lithium hexafluorotitanate (space group P4<sub>2</sub>/mnm, tetragonal) / r2SCAN / phonon free energy F<sub>ph</sub>(50 K) 58 meV/atom / phonon free energy F<sub>ph</sub>(100 K) 57 meV/atom / phonon free energy F<sub>ph</sub>(200 K) 47 meV/atom / phonon free energy F<sub>ph</sub>(298 K) 30 meV/atom / phonon free energy F<sub>ph</sub>(600 K) -62 meV/atom / phonon free energy F<sub>ph</sub>(1000 K) -240 meV/atom
Si (space group Ia-3) / r2SCAN / phonon free energy F<sub>ph</sub>(50 K) 58 meV/atom / phonon free energy F<sub>ph</sub>(100 K) 57 meV/atom / phonon free energy F<sub>ph</sub>(200 K) 48 meV/atom / phonon free energy F<sub>ph</sub>(298 K) 31 meV/atom / phonon free energy F<sub>ph</sub>(600 K) -59 meV/atom / phonon free energy F<sub>ph</sub>(1000 K) -234 meV/atom
C8H22Al2F2N2O8P2 (space group P-1) / r2SCAN+rVV10 / phonon free energy F<sub>ph</sub>(50 K) 211 meV/atom / phonon free energy F<sub>ph</sub>(100 K) 210 meV/atom / phonon free energy F<sub>ph</sub>(200 K) 204 meV/atom / phonon free energy F<sub>ph</sub>(298 K) 194 meV/atom / phonon free energy F<sub>ph</sub>(600 K) 146 meV/atom / phonon free energy F<sub>ph</sub>(1000 K) 45 meV/atom
Cd2Si2AsP3 (space group C2) / r2SCAN / phonon free energy F<sub>ph</sub>(50 K) 45 meV/atom / phonon free energy F<sub>ph</sub>(100 K) 42 meV/atom / phonon free energy F<sub>ph</sub>(200 K) 27 meV/atom / phonon free energy F<sub>ph</sub>(298 K) 2 meV/atom / phonon free energy F<sub>ph</sub>(600 K) -113 meV/atom / phonon free energy F<sub>ph</sub>(1000 K) -324 meV/atom
K2Zn4Mn2Si4O15 (space group Imm2) / r2SCAN+U / phonon free energy F<sub>ph</sub>(50 K) 75 meV/atom / phonon free energy F<sub>ph</sub>(100 K) 73 meV/atom / phonon free energy F<sub>ph</sub>(200 K) 63 meV/atom / phonon free energy F<sub>ph</sub>(298 K) 46 meV/atom / phonon free energy F<sub>ph</sub>(600 K) -41 meV/atom / phonon free energy F<sub>ph</sub>(1000 K) -210 meV/atom
MgCo2O4 (space group Fd-3m) / r2SCAN+U / phonon free energy F<sub>ph</sub>(50 K) 85 meV/atom / phonon free energy F<sub>ph</sub>(100 K) 85 meV/atom / phonon free energy F<sub>ph</sub>(200 K) 81 meV/atom / phonon free energy F<sub>ph</sub>(298 K) 71 meV/atom / phonon free energy F<sub>ph</sub>(600 K) 10 meV/atom / phonon free energy F<sub>ph</sub>(1000 K) -125 meV/atom
YBiO<sub>3</sub> (space group C2/c, monoclinic) / r2SCAN / phonon free energy F<sub>ph</sub>(50 K) 52 meV/atom / phonon free energy F<sub>ph</sub>(100 K) 49 meV/atom / phonon free energy F<sub>ph</sub>(200 K) 35 meV/atom / phonon free energy F<sub>ph</sub>(298 K) 13 meV/atom / phonon free energy F<sub>ph</sub>(600 K) -94 meV/atom / phonon free energy F<sub>ph</sub>(1000 K) -293 meV/atom
rubidium metatitanate (space group Cmce, orthorhombic) / r2SCAN / phonon free energy F<sub>ph</sub>(50 K) 50 meV/atom / phonon free energy F<sub>ph</sub>(100 K) 46 meV/atom / phonon free energy F<sub>ph</sub>(200 K) 28 meV/atom / phonon free energy F<sub>ph</sub>(298 K) 1 meV/atom / phonon free energy F<sub>ph</sub>(600 K) -121 meV/atom / phonon free energy F<sub>ph</sub>(1000 K) -340 meV/atom
AgCu2SbSe4 (space group I-42m) / r2SCAN / phonon free energy F<sub>ph</sub>(50 K) 22 meV/atom / phonon free energy F<sub>ph</sub>(100 K) 15 meV/atom / phonon free energy F<sub>ph</sub>(200 K) -12 meV/atom / phonon free energy F<sub>ph</sub>(298 K) -50 meV/atom / phonon free energy F<sub>ph</sub>(600 K) -212 meV/atom / phonon free energy F<sub>ph</sub>(1000 K) -486 meV/atom